Meep, on r²SCAN+rVV10 run on NbTi5C3 (C2/m) finished: WGP ER (λ = 365 nm) = 29.6 dB, 365 nm transmittance as a wire-grid polarizer = 65 %
Meep, on r²SCAN+rVV10 run on AgCuLi4Sb2 (P2/m) finished: WGP ER (λ = 365 nm) = 31.4 dB, 365 nm transmittance as a wire-grid polarizer = 65 %
Meep, on r²SCAN run on MoTiAs2 (P-3m1) finished: WGP ER (λ = 365 nm) = 25.5 dB, 365 nm transmittance as a wire-grid polarizer = 65 %
Meep, on r²SCAN run on IrSc3Si3 (C2/m) finished: WGP ER (λ = 365 nm) = 28.6 dB, 365 nm transmittance as a wire-grid polarizer = 65 %